DFT results

Q: What does r²SCAN give for monoclinic SnGe5S2Te4 [Cm, monoclinic] (uniaxial strain ∥ [100]: +2%)?
A: The calculated smallest direct gap is 0.503 eV.

Q: What does r2SCAN with HSE06 band edges give for F incorporated on the O sublattice (FO) in clinopyroxene MgCaGe2O6 (8f position, fractional coordinates 0.14, 0.26, 0.66, synthesis conditions most favouring the defect)?
A: The formation energy with Fermi level in mid gap is 0.28 eV.